Computed values

Within r2SCAN, rhombohedral AgBi₂RuO₆ in #146 is found to have an avg. Bader vol. (Ag) of 17.6 Å³, an avg. Bader vol. (Bi) of 18.2 Å³, an avg. Bader vol. (Ru) of 10.3 Å³ and an avg. Bader vol. (O) of 12.6 Å³.

monoclinic KNa₂SnF₈ in #10 was studied in r2SCAN, where its avg. Bader vol. (K) equals 20.1 Å³, its avg. Bader vol. (Na) equals 8.4 Å³, its avg. Bader vol. (Sn) equals 9.3 Å³ and its avg. Bader vol. (F) equals 17.0 Å³.

orthorhombic Ca₅Sn₂Sb₆ in #55 was studied in r²SCAN+rVV10, where its avg. Bader vol. (Ca) equals 15.3 Å³, its avg. Bader vol. (Sn) equals 28.5 Å³ and its avg. Bader vol. (Sb) equals 43.8 Å³.

Within r²SCAN+rVV10, triclinic Fe(C₄H₄N₈)(SCN)₂·2H₂O in #2 is found to have an avg. Bader vol. (Fe) of 7.9 Å³, an avg. Bader vol. (C) of 9.5 Å³, an avg. Bader vol. (O) of 16.3 Å³, an avg. Bader vol. (N) of 12.7 Å³, an avg. Bader vol. (H) of 3.5 Å³ and an avg. Bader vol. (S) of 29.4 Å³.

orthorhombic SrCa₁₄Y in #38 was studied in r2SCAN, where its avg. Bader vol. (Sr) equals 31.7 Å³, its avg. Bader vol. (Ca) equals 36.9 Å³ and its avg. Bader vol. (Y) equals 108.8 Å³.

monoclinic Ag₂W₂O₇ in #12 was studied in r2SCAN, where its avg. Bader vol. (Ag) equals 19.3 Å³, its avg. Bader vol. (W) equals 10.8 Å³ and its avg. Bader vol. (O) equals 16.2 Å³.

Within r²SCAN+rVV10, triclinic PtS₂Cl₆ in #2 is found to have an avg. Bader vol. (Pt) of 20.8 Å³, an avg. Bader vol. (S) of 18.0 Å³ and an avg. Bader vol. (Cl) of 27.5 Å³.

Within r²SCAN+rVV10, orthorhombic K₂PtP₂ in #63 is found to have an avg. Bader vol. (K) of 22.1 Å³, an avg. Bader vol. (Pt) of 23.7 Å³ and an avg. Bader vol. (P) of 30.4 Å³.

Within r²SCAN+rVV10, ZrTa2Se6 in C2/m is found to have an avg. Bader vol. (Zr) of 13.1 Å³, an avg. Bader vol. (Ta) of 13.7 Å³ and an avg. Bader vol. (Se) of 28.0 Å³.

Within r2SCAN, ScCu9Ga2 in R-3m is found to have an avg. Bader vol. (Sc) of 11.4 Å³, an avg. Bader vol. (Cu) of 13.0 Å³ and an avg. Bader vol. (Ga) of 15.7 Å³.

tetragonal NbPt₁₄Zn in #123 was studied in r2SCAN, where its avg. Bader vol. (Nb) equals 11.2 Å³, its avg. Bader vol. (Pt) equals 16.0 Å³ and its avg. Bader vol. (Zn) equals 9.7 Å³.

cubic Cu₃WSe₄ in #215 was studied in r2SCAN, where its avg. Bader vol. (Cu) equals 14.4 Å³, its avg. Bader vol. (W) equals 16.0 Å³ and its avg. Bader vol. (Se) equals 29.8 Å³.